Computed values

1. Ca2AuAg (Fm-3m), neutral Ag vacancy, 32-atom cell, from the pure elements: DFT-r2SCAN defect formation energy 0.48 eV
2. rhombohedral AgScTe$_{2}$ (R$\bar{3}$m): r²SCAN+rVV10 electrons per atom (filled shells, Te 5p) 4.8, band centre from the valence band top (filled shells, Te 5p) -2.90 eV
3. trigonal Cr$_{4}$V$_{2}$O$_{9}$ (P$\bar{3}$c1): r²SCAN+U and HSE06 strongest infrared line 504 cm-1, strongest infrared line's intensity 5401 km/mol, total infrared intensity 13806 km/mol, highest polar longitudinal frequency 740 cm-1
4. rhombohedral TlZn$_{3}$GaO$_{6}$ (R3m): DFT-r2SCAN electron density of states mass 0.21 m_e, effective density of conduction states at 300 K 2.4e+18 per cm³, distance to the next conduction band 1.66 eV, hole mass 2.6 m_e, hole density of states mass 4.5 m_e, effective density of valence states at 300 K 2.4e+20 per cm³
5. triclinic SrFe$_{2}$IrO$_{6}$(O$_{2}$) (P$\bar{1}$): r²SCAN+U (remark: has imaginary modes; without LO-TO splitting) top optical phonon 894 cm⁻¹
6. Be2STe (I-42d), +3.6% biaxial strain in the (001) plane: DFT-HSE06 calculated smallest direct gap 2.647 eV
7. amorphous Y2O3, Co on Y's site, mean over sites, Fermi level at the valence band's top, against fcc Co and hcp Y: DFT-r2SCAN (remark: the same calculation in HSE06 failed its lab check; a learned potential made the glass) formation energy (charge +1) 6.23 eV, formation energy (charge 0) 6.72 eV, formation energy (charge -1) 8.20 eV, formation energy (charge -2) 11.32 eV
8. junction between InP$_{0.0625}$As$_{0.9375}$ and GaSb on a (001) InAs substrate: HSE06+SOC electron barrier from the first layer into the second 0.873 eV, hole barrier from the first layer into the second -0.603 eV, calculated first layer's gap 0.340 eV, calculated second layer's gap 0.610 eV
9. tetragonal La$_{4}$PdAg (P4/mcc): DFT-r2SCAN elastic constant (C11) 65.2 GPa, elastic constant (C12) 45.8 GPa, elastic constant (C13) 30.8 GPa, elastic constant (C33) 51.6 GPa, elastic constant (C44) 9.0 GPa, elastic constant (C66) 13.9 GPa
10. tetragonal Sc$_{2}$MoIr$_{5}$B$_{2}$ (P4/mbm): DFT-r2SCAN volume 13.8 Å³ per atom
11. orthorhombic magnesium aluminum oxide (Imma): DFT-r2SCAN calculated least direct gap 5.65 eV
12. cubic Sr$_{2}$RhTaO$_{6}$ (Fm$\bar{3}$m): DFT-r2SCAN distance to the next valence band 0.00 eV
13. rhombohedral Ca$_{2}$AsAt (R$\bar{3}$m): r²SCAN+rVV10 distance to the next valence band 0.00 eV
14. tetragonal Ti$_{2}$NbPd (P4/mmm): DFT-r2SCAN absorption of a small sphere in water (400 to 700 nm) 14 μm²/μm³, absorption of a small sphere in water (700 to 1350 nm) 3.5 μm²/μm³
15. SrCa3O4 (Pm-3m), holes: r²SCAN+SOC highest power factor over relaxation time (300 K) 32 ×10¹⁰ W/(m K² s), highest power factor over relaxation time (600 K) 80 ×10¹⁰ W/(m K² s), highest power factor over relaxation time (900 K) 110 ×10¹⁰ W/(m K² s)
16. Zr3TiN4 (P-3m1), (10-10) surface: DFT-r2SCAN surface energy 1.91 J/m²